Simulation summary

When Pb2ZnSnSe2S2 (#6) is calculated with PBEsol, the volume of the unit cell (24 atoms) is 594.5 Å³.

When tetragonal antiperovskite Li2HOCl is calculated with r2SCAN+D3(BJ), the volume of the unit cell is 55.37 Å³ and the number of atoms in the cell is 5.

We ran PBEsol on La8Te11S (#5) and found that its volume of the unit cell (40 atoms) is 1554 Å³.

We ran MACE-MPA-0 (machine-learned potential) on Ba7SrPd2Au6 (#42) and found that its volume of the unit cell is 2146 Å³, its number of atoms in the cell is 64 and its volume per atom is 33.53 Å³.

When Mo7(PO4)6 (#2) is calculated with r2SCAN+U, the volume of the unit cell is 458.8 Å³ and the number of formula units Z is 1.

We ran HSE06 on Ag16Be8Ge7TeO32 (#5) and found that its volume of the unit cell (Z = 2) is 1526 Å³.

We ran SevenNet-0 (machine-learned potential) on Zn2Sn2SiGeO10 (C2) and found that its volume of the unit cell is 422.8 Å³, its number of atoms in the cell is 32 and its volume per atom is 13.21 Å³.

We ran r2SCAN on Mg2GeO4 (#164) and found that its volume of the unit cell is 153.7 Å³, its number of formula units Z is 2 and its volume per atom is 10.98 Å³.

When MnFe (#123) is calculated with PBEsol (remark: doubtful), the volume of the unit cell (Z = 1) is 20.40 Å³.

When NaMg2Ta3Re2 (#123) is calculated with r2SCAN, the volume of the unit cell is 157.0 Å³, the number of atoms in the cell is 8 and the volume per atom is 19.62 Å³.

When MgCd (P3m1) is calculated with PBE, the volume of the unit cell is 133.8 Å³ and the number of formula units Z is 3.

When Ag15CuTa15NbO48 (#1) is calculated with r2SCANh, the volume of the unit cell (Z = 1) is 961.6 Å³.